First-principles data

Y$_{5}$Bi$_{4}$S [I4/m] | r²SCAN+rVV10 | centroid of the occupied S 3p PDOS (E$_{F}$ = 0) -4.94 eV
Sn6SbAs2Te3 [C2/m] | r²SCAN+rVV10 | centroid of the occupied Te 5s PDOS (E$_{F}$ = 0) -11.45 eV | number of 5p electrons per tellurium atom in filled states 4.2 | centroid of the occupied Te 5p PDOS (E$_{F}$ = 0) -3.04 eV
La$_{4}$SbAsS$_{2}$ [P2/m] | r²SCAN+rVV10 | centroid of the occupied Sb 5p PDOS (E$_{F}$ = 0) -2.29 eV | number of 4s electrons per arsenic atom in filled states 1.5 | centroid of the occupied As 4s PDOS (E$_{F}$ = 0) -10.44 eV | number of 4p electrons per arsenic atom in filled states 3.8 | centroid of the occupied As 4p PDOS (E$_{F}$ = 0) -2.47 eV | number of 3p electrons per sulfur atom in filled states 4.6